First-principles data

According to r2SCAN, Ti₆CN₃ (P2₁/m, monoclinic) has a volumetric mass density of 5.09 g/cm³, a signed distance to the hull of all other phases (positive above) of 108 meV per atom, an E_coh per atom of 6.40 eV per atom and a D(EF) of 0.40 per eV per atom.

At the WC level, TiPt₂Al (P4/mmm, tetragonal) (-2% isotropic strain within the (001) plane) shows an electronic density of states near the Fermi level (within about 0.2 eV) of 0.565 states/eV per atom and a Fermi-surface average of vF of 4.136 10⁵ m/s.

At the r²SCAN+rVV10 level, K6AlP3 (P21/m) shows an occupation n_3p per K atom of 6.0, a mean energy of the filled potassium 3p states measured from the valence band edge of -14.94 eV, an occupation n_3p per Al atom of 2.0, an occupation n_3p per P atom of 4.6 and a mean energy of the filled phosphorus 3p states measured from the valence band edge of -1.19 eV.

At the HSE06 level, Rh₃Ge₂ (P3̄m1, trigonal) shows a lowest zone-centre optic mode frequency (negative when imaginary) of 140.6 cm⁻¹.

At the HSE06 level, Yb on Al's site in amorphous AlN (mean over sites) (remark: this method missed its lab check in oxides; a learned potential made the glass; only 1 of 6 sites gave a value) shows a vertical charge transition level above the VBM, charge +1 to 0 of 0.60 eV and an EC − Et, vertical transition +1 → 0 of 3.01 eV.

At the r²SCAN+rVV10 level, P63/m Si3N4(10-10) on R-3m Bi2Te2S(0001) shows a work of separation per unit area of 0.70 J m-2, a shortest distance across the interface of 2.25 Å and a dipole-induced potential shift at the interface of 1.33 eV.

According to r²SCAN+rVV10, Sn₂H₂Cl₄ (P2₁/c, monoclinic) (pressurized to 1.5 GPa) has a unit-cell parameter a of 7.390 Å, a b lattice parameter of 5.971 Å, a c-axis length of 8.371 Å, a volumetric mass density of 3.586 g/cm³, a mean nearest-neighbour distance of 2.019 Å and a shortest H nearest-neighbour distance of 1.694 Å.

At the r²SCAN shifted to the HSE06 gap level, SrLaCuS₃ (Cmcm, orthorhombic) shows a refractive index for 589 nm light polarised parallel to the a-axis of 2.57, an index of refraction along b at a wavelength of 589 nm of 2.47 and a nc(589 nm) of 2.57.

At the r2SCAN level, 5H-BaVO₃ shows a bulk modulus B0 of 121 GPa.

According to r2SCAN, LaRhIr₂Al₄ (R3̄m, rhombohedral) has an average interband ε₂ between 800 and 2500 nm of 31.

At the PET-OMAD-S (machine-learned potential) level, CdHgZn₂S₄ (Aem2, orthorhombic) shows a bulk modulus B0 of 67 GPa.

At the r2SCAN level, Y3Co2Si3 (Cmcm) shows a largest sphere-integrated spin magnetic moment of 1.16 μB and a total energy of the lowest non-AM ordering minus that of the lowest AM ordering of -38 meV per magnetic atom.

According to HSE06, K3SmAc2Te6 (C2/m) (remark: 4f levels left out) has a computed band-gap energy of 2.28 eV.

At the HSE06 level, a disordered solid solution of Al₃.₅B₀.₅C₃ (R3̄m, rhombohedral) shows a computed band-gap energy of 2.16 eV.

At the HSE06 level, the point defect Ag_Ca in CaAgP (P6̄2m, hexagonal) shows a charge-state transition level (0/−) referenced to the VBM of 0.02 eV and a charge-state transition level (0/−) under the CBM of 0.13 eV.

At the r2SCAN level, Mn2Fe21B6 (Fm-3m) shows a PDOS(EF) of manganese 3d orbitals per eV per atom of Mn of 0.50, a PDOS(EF) of iron 3d orbitals per eV per atom of Fe of 0.72 and a PDOS(EF) of boron 2p orbitals per eV per atom of B of 0.25.

According to r2SCAN, Ho₂SbO₂ (I4/mmm, tetragonal) has an O quadrupolar coupling magnitude of 0.754 MHz and a position of the highest-frequency peak in the oxygen NQR spectrum of 0.226 MHz.

According to HSE06, NiAs-type BaO (P6₃/mmc, hexagonal) has a computed largest Eg near the Fermi energy of 3.802 eV and a computed occupied-unoccupied gap of 3.802 eV. In the lab, BaO (Fm-3m) shows a band gap of 4.2 eV (single crystal).

At the r²SCAN+rVV10 level, CrB(111) covered by TiSi₂(001) [Cmcm] shows a work of separation per unit area of 3.47 J m-2, a shortest distance across the interface of 2.10 Å and a Φ(film) − Φ(substrate) of -0.709 eV.

At the r2SCAN level, NiPb3 (Pnma) shows a volumetric mass density of 11.00 g/cm³, a signed distance to the hull of all other phases (positive above) of 47 meV per atom, an E_coh per atom of 3.23 eV per atom and a D(EF) of 0.59 per eV per atom.

At the r²SCAN+rVV10 level, melt-quenched amorphous Ge₂₅Se₃₈Te₃₇ (remark: a learned potential made the glass; its conductivities tend to be high) shows an amorphous limit of thermal conductivity (Cahill–Pohl) at 300 K of 0.24 W m-1 K-1, a κ_min (Cahill-Pohl, high-T limit) of 0.24 W m-1 K-1, a compressional wave velocity of 2.10 km s⁻¹ and a transverse sound velocity of 1.16 km s⁻¹.

At the r²SCAN with HSE06 band edges level, the point defect Liᵢ in gamma-Si₃N₄ (Fd3̄m, cubic) (at the defect's most favorable μ limit) (remark: further charges may be stable) shows a defect formation energy of the +1 charge state for EF at the valence band edge of 2.06 eV.

At the r²SCAN with spin–orbit coupling level, CaLa₂F₈ (C2/m, monoclinic) shows a valence-band spin splitting Δv of 0.00 meV, a linear-in-k valence-band spin-splitting parameter of 0.00 eV Å, a spin-splitting energy ΔE (CB) of 0.00 meV and a linear spin-splitting coefficient of the conduction band of 0.00 eV Å.

At the r2SCAN level, Sc₄Ir₃Pt (R3̄m, rhombohedral) shows an occupation n_3d per Sc atom of 1.8, an EF-referenced center of mass of the occupied Sc 3d partial DOS of -3.16 eV, an occupation n_5d per Ir atom of 8.1, an EF-referenced center of mass of the occupied Ir 5d partial DOS of -3.13 eV, an occupation n_5d per Pt atom of 9.0 and an EF-referenced center of mass of the occupied Pt 5d partial DOS of -4.11 eV.